Simulation summary

According to r²SCAN with spin–orbit coupling, CB electrons in In2Se3 (indium sesquiselenide) (Cc) has a maximum S²σ/τ at room temperature of 1.5 ×10¹⁰ W/(m K² s), a maximum S²σ/τ at 600 K of 4.0 ×10¹⁰ W/(m K² s) and a maximum S²σ/τ at 900 K of 7.2 ×10¹⁰ W/(m K² s).
According to DFT (r2SCAN), Y6AuSe2S3 (C2/m) has a DOS at EF of 0.37 per eV per atom.
According to DFT (r2SCAN), Fe6Rh3N (R-3m) has a Rh local moment of 0.85 μB.
At the DFT (r2SCAN) level, Zr4InN2 (Cmcm) shows a product of resistivity and electron mean free path along the least favourable axis of 37.3 ×10⁻¹⁶ Ω m².
According to r²SCAN+rVV10 with HSE06 band edges, Rb2Te(111) covered by Ag(111) (remark: this method failed a lab check: a barrier's change between two metals on one substrate) has an electron injection barrier of 0.498 eV and a hole injection barrier of 2.02 eV.
According to DFT (r2SCAN), Li2AgPdF6 (P1) has a ΔE_hull of 47 meV atom⁻¹, a cohesion energy of 3.62 eV per atom and a calculated density of 4.64 g/cc.
According to DFT (r2SCAN), YScCu2Ga2 (P-3m1) has an interband contribution to ε2 at 3 eV of 7.8 and an interband contribution to ε2 at 5 eV of 10.
According to HSE06 with spin–orbit coupling, CB electrons in YScO2S (P4mm) has a Seebeck coefficient (1e+18 cm⁻³ doping, 900 K) of -702 uV/K, a Seebeck coefficient (1e+19 cm⁻³ doping, 900 K) of -504 uV/K, a Seebeck coefficient (1e+20 cm⁻³ doping, 900 K) of -311 uV/K and a Seebeck coefficient (1e+21 cm⁻³ doping, 900 K) of -150 uV/K.
At the r²SCAN+U shifted to the HSE06 gap level, Mg30AlTiO32 (P4/mmm) shows a computed excess of the optical onset over the energy gap of 3.18 eV, a direct absorption edge (α = 10 μm⁻¹) of 6.34 eV, an absorption coefficient at 589 nm from direct transitions of 0.023 per μm and a maximum theoretical PV efficiency for a 0.5-micrometer-thick absorber (direct absorption only) of 0.3 %.
According to r²SCAN+U+rVV10, KFeH4P4O14 (P-1) has a band-gap shift per unit pressure of 14.8 meV/GPa, a computed band gap volume deformation potential of -0.55 eV, a computed volume deformation potential of the minimum direct band gap of -0.57 eV, a d ln μ/d ln V of the magnetic moment μ of 0.00 and a K of 36.9 GPa.
According to DFT (r2SCAN), Ni5AlSe8 (F-43m) has an average Bader volume per Al atom of 6.5 Å^3, an average Bader volume per Ni atom of 11.5 Å^3 and an average Bader volume per Se atom of 24.9 Å^3.
At the DFT (r2SCAN) level, RhPt2Zn (P4/mmm) shows an avg. Im ε_inter for λ from 800 to 2500 nm of 60.